First-principles data

Within DFT-r2SCAN, NbTe3 [Cmcm] is found to have a ρa(300 K) of 29 uOhm cm, a ρ (I ∥ b) at room temperature of 390 uOhm cm and a c-axis resistivity at room temperature of 79 uOhm cm.
Within DFT-r2SCAN, Mg2PtSi [P63/mmc] is found to have a ρa(300 K) of 9.0 uOhm cm and a c-axis resistivity at room temperature of 74 uOhm cm.